1. AlV3O6 in R3: r2SCAN+rVV10 magnetic moment per formula unit 0.00 μB
2. Br5CsSn2 in I4/mcm: r2SCAN magnetic moment per formula unit 0.00 μB
3. Bi2CoO7S in Pbcm: r2SCAN+U+rVV10 magnetic moment per formula unit 0.00 μB
4. tetragonal strontium titanium oxide: HSE06 magnetic moment per formula unit 0.00 μB
5. I2La2Tl in R-3m: r2SCAN magnetic moment per formula unit 0.00 μB
6. Al7Cu16Ga8LaTe32 in P-4: HSEsol magnetic moment per formula unit 0.00 μB
7. Mg2MnBr6 in R-3: PBEsol+SOC (remark: another spin order may be lower) magnetic moment per formula unit 5.00 μB
8. cobalt(II) orthosilicate (Co2SiO4) in Pmn21: r2SCAN+U magnetic moment per formula unit 0.00 μB
9. pyrochlore lanthanum zirconate: HSE06 magnetic moment per formula unit 0.00 μB
10. BiHf2KO6 in P21/m: PBE magnetic moment per formula unit 0.00 μB
11. Ce2O12W3 in C2/c: HSE06 (remark: the magnetic order is undecided) magnetic moment per formula unit 2.00 μB
12. BaNbO6Ta in P-3: r2SCANh magnetic moment per formula unit 0.00 μB